We ran r²SCAN+rVV10 on MgFeSn6O8 (C2/m) (no spin) and found that its density is 6.42 g/cm³ and its cohesive energy is 4.66 eV/atom. We ran r²SCAN+rVV10 on CsRbO (R3m) and found that its density is 4.41 g/cm³, its energy above competing phases is 25 meV/atom and its cohesive energy is 2.62 eV/atom. We ran r²SCAN+rVV10 on TlAg2AsS4 (I222) and found that its net moment is 0.0 μB per atom. When LiCa2Zn (Fm-3m) is calculated with DFT-LDA, the density is 2.61 g/cm³ and the states at Fermi level is 0.92 per eV per atom. When cubic Li3Sb ((001) plane strained biaxially by -1.6%) is calculated with DFT (PBEsol), the lowest optical phonon at the zone centre (negative if imaginary) is 168.8 cm⁻¹. When Li3Sc3Pt2Sn3 (P3m1) is calculated with r2SCAN meta-GGA, the energy of formation is -0.8 eV per atom. We ran r²SCAN+U on NiTcF6 (P2_1/c) and found that its net moment is 0.1 μB per atom. When Tl2MnCl6 (Fm-3m) is calculated with DFT (PBE), the density is 4.54 g/cm³, the energy above competing phases is -57 meV/atom and the cohesive energy is 2.86 eV/atom. We ran DFT (PBE) on In2Ga2P2SbAs (Pmm2) (1 + 1 superlattice) and found that its calculated band gap is 0.0 eV. When NaIrSeS (P3m1) is calculated with r2SCAN meta-GGA, the density is 7.03 g/cm³ and the cohesive energy is 4.21 eV/atom. When Ag2F5 (C2/m) is calculated with r²SCANh, the energy of formation is -1.2 eV per atom. When Na4MnCl5 (Cmcm) is calculated with r²SCAN+U+rVV10, the volume is 22 Å³ per atom. When Y2Ni3Ir (R-3m) (element: H) is calculated with r2SCAN meta-GGA, the calculated band gap once filled with H is 0.00 eV. We ran r²SCAN+U on CrSbF8 (C2/m) and found that its volume is 16 Å³ per atom. When U4RhGa12 (Im-3m) is calculated with r2SCAN meta-GGA, the density is 9.90 g/cm³, the energy above competing phases is -40 meV/atom, the cohesive energy is 4.11 eV/atom and the states at Fermi level is 0.28 per eV per atom. We ran the learned potential PET-OMATPES, at its own relaxed structure and not DFT's on PaCoGeH2 (P-6m2) and found that its volume, as a learned potential alone relaxes it is 11.73 Å³ per atom, its formation energy, as a learned potential alone relaxes it is -0.413 eV per atom and its energy above rivals, as a learned potential alone relaxes it is 28 meV per atom.